According to r2SCAN+rVV10, Bi2BrCl7 [P1] has an E_f of -0.95 eV atom⁻¹.
At the r2SCAN+rVV10 level, AuTe2Cl [Cmcm] shows a mass density of 7.59 g/cc, an atomisation energy per atom of 2.88 eV atom⁻¹ and a N(EF) of 0.057 per eV per atom.
At the SCAN level, Al2PSb [P-4m2] (1 GPa) shows an average volume per atom of 24.1 A^3/atom.
According to r2SCAN+rVV10, Cs2PdI6 [I4/mmm] (ISPIN = 1) has a mass density of 5.20 g/cc and an atomisation energy per atom of 2.56 eV atom⁻¹.
According to vdW-DF-cx, Li2PdCl6 [P-31m] has a net spin moment of 0.00 μ_B/atom.
According to VASP (PBE+U), Ba–P in 10 nm of Ga23In13N36 has a defect level position above Ev of 1.236 eV.
According to DFT-LDA, GeSi4 [C2/m] has a computed direct band gap of 0.902 eV.
According to GGA-PBEsol, NbTaN2 [P-3m1] has an E_f of -1.16 eV atom⁻¹.
At the HSE level, BaSrMg4Sb4 [C2/m] shows a computed bandgap of 1.48 eV.
According to MEAM (force field), CoNiAl2 [Pmma] has a lowest q = 0 optical phonon frequency ν_opt (minus sign if imaginary) of 101.5 cm-1.
At the DD-r2SCANH with spin-orbit coupling level, SrBe3O4 [P-62c] shows a computed bandgap of 7.40 eV.
According to HSE, silver tetrachloroaurate (AgAuCl4) [P21/c] has a computed bandgap of 1.76 eV.
At the Boltzmann equation in PET-OMAD (on a structure that the potential relaxed and DFT didn't) level, chalcopyrite CuBSe2 (temperature: 300) shows a phonon mean free path at 50% cumulative lattice thermal conductivity at 300 K (BTE, machine-learning potential) of 82.7 nm.
According to HSE, NiMnS2 [P3m1] has a computed bandgap of 2.36 eV.
At the r²SCAN level, CaCuO2 [P4/mmm] shows a site magnetic moment (max.) of 0.47 μ_B, a magnetization of 0.00 T and a min(E_non-FM) − EFM of -40 meV per magnetic atom. Experimentally, it has an ordered moment of 0.51 μB (for Cu).
At the GGA-PBE level, CsZnPS4 [I-4] shows an electron effective mass m* of 1.45 m0.
According to DFT-LDA, Mn substituting for Ti (site 2 of 3) in Ti3VSi4 [Pmmm] (x_Mn = 16.7%) has a density of states N(E) averaged over approximately EF ± 0.4 eV of 0.725 states/eV per atom, an electron spin polarization in an energy window around EF of 4.21 % and a largest local magnetic moment (spin contribution) of 1.222 μ_B.
At the r2SCAN+rVV10 level, SnBrF [Pnma] shows an E_f of -1.64 eV atom⁻¹.
According to GGA-PBEsol, wurtzite boron monophosphide (+1% (0001) biaxial strain) has a lowest q = 0 optical phonon frequency ν_opt (minus sign if imaginary) of 208.6 cm-1, an orientation-averaged phonon thermal conductivity at 300 K of 378.4 W/(m K), a κph(300 K) perpendicular to the c axis of 399.4 W/(m K), a lattice thermal conductivity κL along c at 300 K of 336.2 W/(m K) and an orientation-averaged phonon thermal conductivity at 300 K for isotopically pure material of 408.6 W/(m K). Experiment gives unstrained BP (F-43m) a thermal conductivity of 490 W/(m K). Experiment gives unstrained BP (cubic, F-43m) a thermal conductivity of 500 W/(m K) (298 K). Experiment gives unstrained BP (zincblende, F-43m) a thermal conductivity of 4.6 W/(cm K).
According to GGA-PBEsol, CuAu-type InGaP2 has an E_f of -0.28 eV atom⁻¹.
At the r2SCAN+U level, Na8Sr3MgNi4F24 [P1] (remark: the magnetic order is undecided) shows a net spin moment of 0.20 μ_B/atom.
At the GGA-PBEsol level, SrLa2P2Cl2 [Cc] (-1% (001) biaxial strain) shows a lattice parameter along the a axis of 9.016 Å, a b lattice parameter of 12.50 Å, a lattice parameter c of 7.502 Å, a mass density of 4.678 g/cc, an average nearest-neighbor distance ⟨dNN⟩ of 2.869 Å and a distance from chlorine to the closest atom in its first coordination shell of 2.902 Å.
According to r²SCAN, beta-TaRu has a net spin moment of 0.27 μ_B/atom.
At the GGA-PBE level, Heusler LiNi2Ge shows a mass density of 7.13 g/cc, an atomisation energy per atom of 4.07 eV atom⁻¹ and a N(EF) of 0.62 per eV per atom.